| crystal | space group | functional | bulk modulus [GPa] |
|---|---|---|---|
| Ni3Sc2B6 | Cmmm, orthorhombic | r2SCAN meta-GGA | 213 |
| SrMnC2O6 | R-3c, rhombohedral | r2SCAN+U | 87 |
| MgAu2Bi | P4/mmm | r2SCAN meta-GGA | 84 |
| FeCa3Si2O8 | Pmc21, orthorhombic | r2SCAN+U | 105 |
| Pt2CuF12 | P-1, triclinic | r2SCAN+rVV10 | 38 |
| AlLa2P3 | C2/c, monoclinic | r2SCAN meta-GGA | 71 |
| Ta3Ge2 | P4/mbm, tetragonal | r2SCAN meta-GGA | 205 |
| LaGe5 | Immm, orthorhombic | r2SCAN meta-GGA | 74 |
| Ru2La4I | R-3m, rhombohedral | r2SCAN+rVV10 | 38 |
| Ga10Cu2MoW3 | P4/mmm, tetragonal | PET-OMat-S (machine-learned potential) | 142 |
| CdMgBaPAs | Cmc21, orthorhombic | GGA-PBEsol | 53 |
| ZnNaAsO4 | I-4, tetragonal | SevenNet-l3i5 (machine-learned potential) | 37 |
| PtNiCa2O6 | C2/m, monoclinic | r2SCAN+U | 141 |
| Ti5Hf3C2N4 | P1, triclinic | PET-OMAD-S (machine-learned potential) | 199 |
| Hg2CdZn3Se4Te2 | Cm, monoclinic | MACE-MPA-0 (machine-learned potential) | 43 |
| SnIn2La3 | P-3m1, trigonal | r2SCAN meta-GGA | 52 |